Ca6AuIn5 intermetallic [Cmmm] was studied in DFT-r2SCAN, where its volume of the unit cell equals 659.3 Å³ and its number of formula units Z equals 2.